r2SCAN+U run on VMg₃O₄ (space group Cmmm, no. 65) finished: volume of the conventional unit cell (16 atoms) = 152.2 Å³